| Crystal | Symmetry | Functional | Result |
|---|---|---|---|
| CuKO2Rb4Se | P4/mmm, #123 | r²SCAN | unit-cell volume (9 atoms) 275.5 Å³ |
| Ge7Si | I-42m, #121 | GFN1-xTB (tight binding) | cell volume V 384.6 Å³; number of formula units Z 2 |
| Co2FeNi9 | P4/mmm, #123 | LDA | cell volume V (Z = 1) 121.2 Å³ |
| CsKO8Br2 | R-3m | HSE06 | unit cell volume (hexagonal axes) 706.2 Å³; number of formula units Z 3 |